## amorphous ZrO2, P on Zr's site, mean over sites
hybrid DFT (HSE06) results
remark: this method failed its lab check; a learned potential made the glass
(+/0) level relative to the valence band maximum: 4.58 eV
(+/0) level's depth below the conduction band minimum: 0.63 eV
(0/-) level relative to the valence band maximum: 3.03 eV
(0/-) level's depth below the conduction band minimum: 2.17 eV
(+/-) level relative to the valence band maximum: 3.81 eV
(+/-) level's depth below the conduction band minimum: 1.40 eV

## O6 Sr3 Te1 [P2$_1$/c], at a temperature of 600 K
DFT (r2SCAN) results
lattice thermal conductivity: 1.3 W m-1 K-1
lattice contribution to thermal conductivity in the isotopically pure limit: 1.3 W m-1 K-1
lattice contribution to the thermal conductivity with 100 nm grains: 1.2 W m-1 K-1
thermal diffusivity of the lattice: 0.48 mm²/s
volumetric heat capacity at constant volume: 2.61 MJ/(m³ K)
heat-capacity-weighted relative anharmonic linewidth (% of phonon frequency): 7.4

## cubic Au (111)/cubic PbSe (111) interface
r2SCAN+rVV10 results
shortest interatomic distance across the interface: 2.86 angstrom
interfacial dipole energy: 1.07 eV

## ordered ZnS$_{0.5}$Se$_{0.25}$Te$_{0.25}$ [Pm], -2.4% isotropic strain within the (001) plane
hybrid DFT (HSE06) results
V/N: 22.3 Å³/atom

## Cl5 N1 Si2 [P2$_1$/c]
r2SCAN+rVV10 results
nearest-neighbour Si–N distance: 1.70 angstrom
nearest-neighbour Si–Cl distance: 2.02 angstrom

## Cu1 Pd2 S4 [Fd$\bar{3}$m]
DFT (r2SCAN) results
σ$_{abs}$/V for a small spherical nanoparticle in water at λ = 400–700 nm: 19 μm²/μm³
σ$_{abs}$/V for a small spherical nanoparticle in water at λ = 700–1350 nm: 4.7 μm²/μm³

## Mg4 Rb1 Sr1 [F$\bar{4}$3m]
SCAN results
remark: doubtful
mean density of states in a window of roughly ±0.2 eV centred on E$_F$: 0.786 states/eV per atom

## Bi1 Mg1 Sb1 Sr2 [Cmc2$_1$]
HSE06 with spin–orbit coupling results
undoped a-axis Seebeck coefficient at 600 K: -386 μV K⁻¹
undoped a-axis Seebeck coefficient at 900 K: -290 μV K⁻¹
Seebeck coefficient along b at zero doping and T = 600 K: -122 μV K⁻¹
Seebeck coefficient along b at zero doping and T = 900 K: -42 μV K⁻¹
undoped c-axis Seebeck coefficient at 600 K: 178 μV K⁻¹
undoped c-axis Seebeck coefficient at 900 K: 102 μV K⁻¹

## La2Te3 [Pnma]
r2SCAN+rVV10 results
m$_e$* (DOS): 0.47 m₀
N$_C$ (300 K): 8e+18 cm^-3
CB1–CB2 separation: 0.54 eV
hole effective mass: 0.64 m₀
density of states effective mass of holes: 0.77 m₀
N$_v$ at room temperature: 1.7e+19 cm^-3

## Ag1 Au1 In2 [Pm]
DFT (PBEsol) results
remark: doubtful: it relaxed to a cell whose proportions differ from the given one's by over 8%
mean density of states in a window of roughly ±0.2 eV centred on E$_F$: 0.286 states/eV per atom
Fermi velocity averaged over the Fermi surface: 10.94 10⁵ m/s
Hill shear modulus: 21.64 GPa
aggregate Young's modulus Y (VRH): 59.60 GPa
unscreened plasma energy averaged over polarisation directions: 7.534 eV
directionally averaged resistivity–mean free path product: 10.83 10⁻¹⁶ Ω m²

## Co3(AsO4)2 [I-4]
r2SCAN+U results
conduction-band effective mass parallel to the ab plane: 0.38 m₀
m$_e$* along c: 0.45 m₀

## alpha-B [R$\bar{3}$m], at a temperature of 300 K
DFT (r2SCAN) results
lattice contribution to the thermal conductivity parallel to a: 89 W m-1 K-1
κ$_L$ along b: 89 W m-1 K-1
κ$_L$,c: 170 W m-1 K-1
measured: B (phase not stated): thermal conductivity = 27.6 W/(m K) (300 K); B (β, R-3m): thermal conductivity = 27.6 W/(m K) (300 K)

## Te1 Zn1 [F$\bar{4}$3m], vacancy–vacancy defect pair (Va$_{Te}$–Va$_{Te}$)
hybrid DFT (HSE06) results
remark: v_Te–v_Te can rearrange into a lower defect; shallow levels aren't counted
highest stable charge state: 4 e
min. stable charge state: 0 e

## Pt5 Sc6 Zn1 [Immm]
DFT (r2SCAN) results
nearest-neighbour Sc–Pt distance: 2.76 angstrom
nearest-neighbour Sc–Zn distance: 2.87 angstrom

## Cs2SnCl4I2 [I4/mmm]
BEEF-vdW results
E$_{form}$: -1.51 eV per atom

## Au2 La1 Y1 [Amm2]
DFT (r2SCAN) results
σ$_{abs}$/V for a small spherical nanoparticle in water at λ = 400–700 nm: 31 μm²/μm³
σ$_{abs}$/V for a small spherical nanoparticle in water at λ = 700–1350 nm: 5.4 μm²/μm³

## Co2 Ni3 [C2/c]
DFT (PBEsol) results
mean density of states in a window of roughly ±0.2 eV centred on E$_F$: 1.121 states/eV per atom
spin polarization near the Fermi level: -69.15 %
Hill shear modulus: 106.2 GPa
aggregate Young's modulus Y (VRH): 277.2 GPa
largest local spin magnetic moment μ$_{spin}$: 1.703 μ_B
ν$_{VRH}$: 0.305
measured: Co0.4Ni0.6 (alloy, Fm-3m): Young's modulus = 199.07 GPa (film, electrodeposited)

## Ru3 W1 [P$\bar{6}$m2]
PBEsol+DMFT at 600 K with a fixed double counting results
magnetic-ion contribution to the states at the poorer edge of the DMFT gap (0 if there is no gap or a wide band sets it): 0.00 %

## F6 Fe1 K1 [R$\bar{3}$m]
DFT (PBEsol) results
V/N: 14.3 Å³/atom

## Mg4Zn3O7 [R-3m], Au substituting for Zn (site 2 of 2), 11.1% Au
HSEsol results
theoretical ε(lowest unoccupied) − ε(highest occupied): 1.776 eV
net magnetic moment of the simulation cell (spin only): 1 μ_B
largest local spin magnetic moment μ$_{spin}$: 0.495 μ_B

## Au1 Pd3 [I4/mmm]
DFT (r2SCAN) results
unsigned on-site spin magnetic moment (Pd, w/ SOC): 0.15 μ_B
total m$_s$ (with SOC): 0.44 μB per formula unit

## NbPd2Pt4 [C2/m]
DFT (r2SCAN) results
N(E$_F$) including spin-orbit coupling: 0.78 per eV per atom

## Al5 Ga2 Sb7 [R3m], +1% isotropic strain within the (0001) plane
SevenNet-l3i5 (machine-learned potential) results
elastic strain energy: 1.365 meV per atom
direction-averaged in-plane stress σ$_{ip}$ (positive for tension): 0.721 GPa

## Co2 La2 Zn15 [R$\bar{3}$m]
DFT (r2SCAN) results
La 5d PDOS at E$_F$ (states/eV/La atom): 0.83
La 4f PDOS at E$_F$ (states/eV/La atom): 0.091
Co 3d PDOS at E$_F$ (states/eV/Co atom): 0.77
Zn 3d PDOS at E$_F$ (states/eV/Zn atom): 0.008